theta-CuAl2 (I4/mcm, #140) | r2SCAN, at 300 K with vibrations | unit cell volume 175.6 Å³ | number of atoms in the cell 12
PbBe2(BO3)2 (P-1) | DFT (r2SCAN) | volume of the unit cell 115.6 Å³ | number of atoms in the cell 11
ordered Zn0.2Cd0.8S0.2Se0.8 (Imm2, #44) | DFT-PBEsol | unit cell volume (20 atoms) 523.3 Å³
GeC2O6 (C222, #21) | DFT (LDA) | unit cell volume (Z = 2) 182.1 Å³
RbLiO (P4/nmm, #129) | r2SCAN+rVV10 | unit cell volume 89.28 Å³ | number of formula units Z 2 | volume per atom 14.88 Å³
VCoGe2 (P4/nmm, #129) | PET-OMat-S (machine-learned potential) | volume of the unit cell 110.0 Å³ | number of formula units Z 2
NiAl3 (R-3m, #166) | EAM (force field) | cell volume V (hexagonal axes, 12 atoms) 169.9 Å³
BaZn2O3 (Immm) | r2SCAN+rVV10 | unit-cell volume (12 atoms) 157.4 Å³
K2ZnNiF6 (Fm-3m, #225) | r2SCAN+U | unit cell volume (40 atoms) 522.8 Å³
SrCa2Te3 (Immm, #71) | DFT (r2SCAN) | cell volume V (Z = 2) 410.7 Å³
Al4PAsSb2 (Pm) | DFT-PBEsol | cell volume 201.8 Å³ | number of formula units Z 1
CoTeO (P4/nmm, #129) | HSE12s (remark: doubtful) | volume of the unit cell 115.1 Å³ | number of atoms in the cell 6
PtSi2 (Pnnm, #58) | DFT (r2SCAN) | cell volume V 95.94 Å³ | number of formula units Z 2 | volume per atom 15.99 Å³
BaCu2S2 (Pnma) | DFT-PBEsol | cell volume 368.3 Å³ | number of formula units Z 4
TaO2 (I4_1/a, #88) | DFT (r2SCAN) | unit cell volume (96 atoms) 1124 Å³
Ru2Ge3 (R-3c) | MACE-MPA-0 (machine-learned potential) | cell volume V (hexagonal axes) 507.6 Å³ | number of atoms in the cell 30 | volume per atom 16.92 Å³